Crystal & Space group & Theory & Seebeck coefficient along a at zero doping and T = 900 K [μV/K] & Thermopower S (undoped, c direction, 900 K) [μV/K] \\
\hline
LaAg3Se3 & R-3 & HSE06 + SOC & -614 & -684 \\